Computed values

Q: What does r²SCAN+rVV10 give for Be2Si2Sb3P (C2)?
A: The mass per unit volume is 4.40 g/cm³, the energy above the lowest-energy combination of other phases is 67 meV/atom and the cohesive energy is 3.71 eV per atom.

Task: estimate the r2SCAN meta-GGA result for hexagonal Zr4InAlC2 (P-6m2).
Answer: ρλ figure of merit along the worst transport axis 75.7 ×10⁻¹⁶ Ω m²

Task: estimate the HSE06 hybrid DFT result for a random substitutional alloy of CuAlxGa1−xTe2 (x = 0.75) (I-42d).
Answer: Eg to the CB edge at the BZ-boundary k-point (0.5, 0.5, 0) 2.03 eV and separation between the VBM and the conduction-band edge close to wave vector (0.06, 0, 1) 2.04 eV

Task: estimate the r²SCAN with HSE06 band edges result for a missing Br atom (v_{Br}) in trigonal Ba2(BO3)Br (P-3m1) (at the chemical potential limit most favorable to the defect).
Answer: formation energy with the Fermi level at midgap -0.34 eV